crystal  symmetry  system  method  result
Eu2Se3S  Imm2  -  PET-OMat-S (machine-learned potential)  atomic volume 27.5 Å3/atom
Pd3Zn3Si  #166  -  r2SCAN  N(EF) 0.32 per eV per atom
KAgAuBr6  #1  -  r2SCAN+rVV10  E_above_hull 77 meV/atom; cohesive energy Ec 2.45 eV atom⁻¹; ρ 4.68 g/cm³; formation enthalpy with spin-orbit coupling -0.582 eV atom⁻¹
TaCoPtAl5  #25  -  PBEsol  atomic volume 14.3 Å3/atom
Y2Ni4Ga3Sn  #115  -  r2SCAN  net magnetization 0.047 T; degree of spin polarisation at the Fermi energy -5 %
Ti6FeAl2  P-62m  -  r2SCAN  Ti 3d PDOS per atom integrated over occupied states 2.9; normalized first moment of the occupied Ti 3d projected density of states about EF -1.30 eV; Fe 3d PDOS per atom integrated over occupied states 7.0; normalized first moment of the occupied Fe 3d projected density of states about EF -1.93 eV; Al 3p PDOS per atom integrated over occupied states 2.6; normalized first moment of the occupied Al 3p projected density of states about EF -2.26 eV
nickelbischofite (NiCl2·6H2O)  -  -  r2SCAN+U+rVV10  magnitude of CQ(Cl) 12.6 MHz; position of the highest-frequency peak in the chlorine NQR spectrum 6.29 MHz
KTeO2F  #14  -  r2SCAN  K 3p PDOS per atom integrated over occupied states 6.0; K 3p-band center vs. VBM (occupied states) -11.15 eV; Te 5s PDOS per atom integrated over occupied states 1.3; Te 5s-band center vs. VBM (occupied states) -7.73 eV; Te 5p PDOS per atom integrated over occupied states 1.9; Te 5p-band center vs. VBM (occupied states) -3.79 eV
NaTl3Pa2S6  #12  -  HSE06  max. abs. magnetic moment per Pa atom (within atomic spheres) 0.88 Bohr magnetons
HfMoC2  #160  -  r2SCAN  atomic volume 11.4 Å3/atom
YAgS2  #5  (100) slab, 10.0 Å thick film  HSE06  computed bandgap 2.95 eV
Ba4La3F17  #1  La self-interstitial (La_i), under the most favorable growth conditions for the defect  r2SCAN with HSE06 band edges  ΔHf (EF = E_VBM + Eg/2) -1.76 eV